Sr2GaSbO6 [R3] was studied in HSE, where its unit cell volume (hexagonal axes, 30 atoms) equals 412.8 Å³.